MACE-MPA-0+D3(BJ) (machine-learned potential) run on ordered LuAl0.5In0.5O3 (P21/c, no. 14) finished: cell volume V (20 atoms) = 223.5 Å³
r²SCAN run on Mg3Ru5RhSn3 intermetallic (I-4m2, no. 119) finished: volume of the unit cell = 372.2 Å³, number of atoms in the cell = 24, volume per atom = 15.51 Å³